{"formula": "AuAgCs₂Cl₅F", "sg": "Fmm2, no. 42", "xc": "HSE06 hybrid DFT", "conventional cell volume (40 atoms) [Å³]": 1219}
{"formula": "Zn2HgGe3As6", "sg": "C2", "xc": "GGA-PBEsol", "cell volume [Å³]": 559.1, "number of atoms in the cell": 24, "volume per atom [Å³]": 23.30}
{"formula": "rhombohedral WS₂", "xc": "PBE+D3(BJ)", "volume of the unit cell (hexagonal axes) [Å³]": 156.2, "number of formula units Z": 3}
{"formula": "Ge3Te4", "sg": "R-3m", "xc": "r2SCAN+rVV10", "unit-cell volume (hexagonal axes) [Å³]": 571.2, "number of atoms in the cell": 21}